Q: What does PET-OMat-S (machine-learned potential) give for intermetallic Ta2Au [C2/m]?
A: The unit cell volume is 216.1 Å³ and the number of formula units Z is 4.

Task: estimate the GGA-PBE result for CsBa2AsCl2 [P-6m2].
Answer: cell volume (6 atoms) 237.9 Å³ and volume per atom 39.66 Å³

Task: estimate the r2SCAN+rVV10 result for Na4AuSb2 (sodium gold antimonide) [R-3m].
Answer: unit cell volume (hexagonal axes) 640.5 Å³ and number of atoms in the cell 21

Task: estimate the r2SCAN+U+rVV10 result for CuMn3Br8 (copper manganese bromide) [C2/m].
Answer: unit-cell volume (Z = 2) 630.0 Å³ and volume per atom 26.25 Å³

Task: estimate the r²SCAN result for TaSi2 (tantalum silicide) [I4/mmm].
Answer: volume of the conventional unit cell (Z = 2) 87.00 Å³

Task: estimate the MS-B86bl result for NiAu7 [Fm-3m].
Answer: conventional cell volume 521.2 Å³ and number of atoms in the cell 32

Task: estimate the DFT-LDA result for half-Heusler NbFeSb.
Answer: cell volume (12 atoms) 199.9 Å³ and volume per atom 16.66 Å³

Task: estimate the HISS result for 9R-ZnS [R3m].
Answer: unit cell volume (hexagonal axes, 18 atoms) 352.6 Å³

Q: What does DFT-LDA give for LuBSe3 [R-3c]?
A: The cell volume V (hexagonal axes, 30 atoms) is 685.5 Å³.

Q: What does SevenNet-l3i5 (machine-learned potential) give for Rb2N2O3Se3 [Pm]?
A: The unit cell volume (10 atoms) is 282.5 Å³ and the volume per atom is 28.25 Å³.

Task: estimate the r2SCAN+U result for Fe15Ge8O36 [P-1].
Answer: unit cell volume (Z = 1) 662.0 Å³

Task: estimate the vdW-DF-C09 result for Pb4SSeTe2 [Pmm2].
Answer: cell volume V 247.1 Å³, number of formula units Z 1 and volume per atom 30.89 Å³

Task: estimate the rVV10 result for InSnO3 (indium tin oxide) [P-31m].
Answer: volume of the conventional unit cell 178.5 Å³ and number of atoms in the cell 10

Task: estimate the AM05 result for ZrPt2O6 [P-31m].
Answer: unit-cell volume (9 atoms) 102.9 Å³ and volume per atom 11.44 Å³

Q: What does DFT-LDA give for Ta3VO10 [Pm]?
A: The unit cell volume (14 atoms) is 181.3 Å³ and the volume per atom is 12.95 Å³.

Q: What does PET-OMat-S (machine-learned potential) give for intermetallic NiAg2Cu5 [Pmmm]?
A: The volume of the unit cell is 105.7 Å³ and the number of atoms in the cell is 8.